{"compound": "CuLaSe₂", "space_group": "P2/m, monoclinic", "method": "r2SCAN+rVV10", "rms vibrational amplitude of La in the a direction at 298 K [Å]": 0.109, "r.m.s. amplitude of vibration of lanthanum parallel to the b axis at 298 K [Å]": 0.082, "rms vibrational amplitude of lanthanum in the c direction at 298 K [Å]": 0.092, "rms vibrational amplitude of Cu in the a direction at 298 K [Å]": 0.109, "r.m.s. amplitude of vibration of copper parallel to the b axis at 298 K [Å]": 0.127, "rms vibrational amplitude of copper in the c direction at 298 K [Å]": 0.144}
{"compound": "ordered MnRu₂Si₀.₅Ge₀.₅", "space_group": "P4/mmm, tetragonal", "method": "DFT (r2SCAN)", "wavenumber of the lowest-lying optical phonon at the Brillouin zone centre (negative if imaginary) [cm-1]": 144.9}